Computed values

r2SCAN meta-GGA run on Ti6Ta3Pb4C6Sb2 (001) (C2/m) finished: molecular H2O adsorption energy (DFT, r2SCAN) = -0.12 eV
r2SCAN meta-GGA run on TiVPd intermetallic (P4/nmm) finished: maximum local spin magnetic moment μ_spin within a sphere = 0.71 μB